First-principles data

Task: estimate the r2SCAN+rVV10 result for Y4Bi2Te3 in #164.
Answer: net moment per formula unit 0.00 μB

Task: estimate the hybrid DFT (HSE06) result for MnS (manganese sulfide) in #225 (remark: not the ground state).
Answer: net moment per formula unit 5.0 μB

Q: What does mBEEF give for ScMnC2 in #129 (remark: other calculations of this phase find no net moment)?
A: The net moment per formula unit is 2.06 μB.

Task: estimate the DFT (r2SCAN) result for Zn16GaGe15N32 in #1.
Answer: net moment per formula unit 0.00 μB

Q: What does DFT (r2SCAN) give for Mg26NiO27 in #225 (remark: the magnetic order is undecided)?
A: The net moment per formula unit is 2.00 μB.

Task: estimate the hybrid DFT (HSE06) result for Cs2PtC2 in P-3m1.
Answer: net moment per formula unit 0.00 μB

Task: estimate the hybrid DFT (HSE06) result for CrTi2NbN4 in #119 (remark: another spin order may be lower).
Answer: net moment per formula unit 3.15 μB

Task: estimate the MS-B86bl result for half-Heusler DyAuPb (remark: another spin order may be lower).
Answer: net moment per formula unit 4.80 μB

Q: What does r2SCAN+rVV10 give for HgBe3F6 in #160?
A: The net moment per formula unit is 0.00 μB.

Task: estimate the DFT (r2SCAN) result for Gd2LuScS6 in #14 (remark: the magnetic order is undecided).
Answer: net moment per formula unit 0.00 μB

Q: What does DFT (r2SCAN) give for Fe4Ni in Fmmm?
A: The net moment per formula unit is 11.43 μB.

Q: What does DFT (r2SCAN) give for NaRh2O3(OH) in P21/m?
A: The net moment per formula unit is 0.00 μB.

Task: estimate the DFT (PBEsol) result for Mn2OTe in P3m1 (remark: another spin order may be lower).
Answer: net moment per formula unit 8.47 μB

Task: estimate the LDA (VWN) result for FeCuSb2Te2 in #26 (remark: not the ground state).
Answer: net moment per formula unit 2.44 μB

Task: estimate the r2SCAN+rVV10 result for Li6Ag2Sn in P-3m1.
Answer: net moment per formula unit 0.00 μB

Task: estimate the DFT (r2SCAN) result for YbSiF6 in R-3.
Answer: net moment per formula unit 0.00 μB

Q: What does DFT (r2SCAN) give for AgAsO2 in #5?
A: The net moment per formula unit is 0.00 μB.

Task: estimate the DFT (r2SCAN) result for CsBa7Ta4Nb4O24 in #99.
Answer: net moment per formula unit 0.00 μB

Task: estimate the PBE+U result for Mn2AlF9 in #15 (remark: another spin order may be lower).
Answer: net moment per formula unit 8.00 μB

Q: What does r2SCAN+rVV10 give for CuPt-ordered Ga2AsP?
A: The net moment per formula unit is 0.00 μB.

Q: What does DFT (r2SCAN) give for Zr3Fe2Ga4 in #12?
A: The net moment per formula unit is 0.00 μB.

Task: estimate the DFT (r2SCAN) result for CdV2O5 in #63.
Answer: net moment per formula unit 0.00 μB

Task: estimate the DFT (r2SCAN) result for Co2Ni3In in #160.
Answer: net moment per formula unit 5.23 μB

Task: estimate the DFT (r2SCAN) result for Mg2RuIr5B2 in #127.
Answer: net moment per formula unit 0.00 μB

Q: What does DFT (r2SCAN) give for MoHS in #6?
A: The net moment per formula unit is 0.00 μB.

Q: What does DFT (r2SCAN) give for ReN in F-43m?
A: The net moment per formula unit is 0.00 μB.

Q: What does DFT (r2SCAN) give for Cs3IrF6 in C2/m?
A: The net moment per formula unit is 0.00 μB.

Task: estimate the DFT (r2SCAN) result for AgMn4O8 in #87.
Answer: net moment per formula unit 0.00 μB

Q: What does DFT (PBEsol) give for LaMg3Zn2 in P6/mmm?
A: The net moment per formula unit is 0.00 μB.

Q: What does r2SCAN+rVV10 give for PbTi2O6 in #12?
A: The net moment per formula unit is 0.00 μB.